- KTl2FeF6 (C2/m): r2SCAN+U (remark: the magnetic order is undecided) net magnetic moment μ 0.0 Bohr magnetons per atom